With r²SCAN+rVV10 with HSE06 band edges, we obtain for rhombohedral IrF3 (01-12) on a cubic Si (110) substrate, fit 2 a VBO (film − the substrate) of -0.0273 eV and a CBO (film − the substrate) of 2.09 eV.
With r²SCAN+rVV10 with HSE06 band edges, we obtain for Fd-3m ZnGa2O4(100) on Cmme Pb2OClF(010) a VBO (film − the substrate) of -2.29 eV and a CBO (film − the substrate) of -1.21 eV.
With DFT-HSE06, we obtain for cubic CuBr (100) on a cubic ZnS (100) substrate, fit 2 (remark: not checked against measurements) a VBO (film − the substrate) of 1.38 eV and a CBO (film − the substrate) of 0.15 eV.
Calculations on cubic RbH (100) on a cubic ZnS (100) substrate with r²SCAN+rVV10 with HSE06 band edges yield a VBO (film − the substrate) of 0.68 eV and a CBO (film − the substrate) of 1.17 eV.
With r²SCAN+rVV10 with HSE06 band edges, we obtain for R-3m CuRhO2(10-14) on P21/m ZrSe3(001) a VBO (film − the substrate) of -0.682 eV and a CBO (film − the substrate) of 0.663 eV.
Calculations on cubic KZnF3 (110) on a fluorite ThO2 (110) substrate with r²SCAN+rVV10 with HSE06 band edges yield a VBO (film − the substrate) of -1.94 eV and a CBO (film − the substrate) of -1.59 eV.
With r²SCAN+rVV10 with HSE06 band edges, we obtain for cubic CsCl (110) on a hexagonal ZnO (11-20) substrate a VBO (film − the substrate) of -0.360 eV and a CBO (film − the substrate) of 3.71 eV.
Calculations on P-4m2 AlInP2(001) [zincblende (100)] on Pm-3m BaSnO3(100), fit 2 with r²SCAN+rVV10 with HSE06 band edges yield a VBO (film − the substrate) of 1.98 eV and a CBO (film − the substrate) of 1.58 eV.
With r²SCAN+rVV10 with HSE06 band edges, we obtain for monoclinic Zn3Mo2O9 (101) on a rhombohedral SrZrN2 (10-14) substrate a VBO (film − the substrate) of -2.97 eV and a CBO (film − the substrate) of 0.29 eV.
Calculations on tetragonal HfO2 (001) on a hexagonal CdSe (10-10) substrate with r²SCAN+rVV10 with HSE06 band edges yield a VBO (film − the substrate) of -2.51 eV and a CBO (film − the substrate) of 2.34 eV.
With r²SCAN+rVV10 with HSE06 band edges, we obtain for monoclinic V2O5 (001) on a tetragonal Th2N2Te (101) substrate a VBO (film − the substrate) of -2.91 eV and a CBO (film − the substrate) of -2.12 eV.
With r²SCAN+rVV10 with dielectric-dependent hybrid r²SCAN band edges, we obtain for cubic CdS (110) on a tetragonal AlGaAs2 (112) [zincblende (110)] substrate, fit 2 (remark: not checked against measurements) a VBO (film − the substrate) of -1.44 eV and a CBO (film − the substrate) of -0.70 eV.
Calculations on cubic PbSe (100) on a cubic FeSi (100) substrate with r²SCAN+rVV10 with HSE06 band edges yield a VBO (film − the substrate) of 0.506 eV.
Calculations on Pm-3m LaAlO3(110) on R-3m Sr2NBr(0001) with r²SCAN+rVV10 with HSE06 band edges yield a VBO (film − the substrate) of -2.06 eV and a CBO (film − the substrate) of -0.07 eV.
Calculations on P3121 GeO2(10-11) on P213 RuSi(100) with r²SCAN+rVV10 with HSE06 band edges yield a VBO (film − the substrate) of -3.43 eV and a CBO (film − the substrate) of 1.31 eV.
With r²SCAN+rVV10 with HSE06 band edges, we obtain for P42/mnm SnO2(110) on Pbam Pb3O4(100) a VBO (film − the substrate) of -1.57 eV and a CBO (film − the substrate) of -0.459 eV.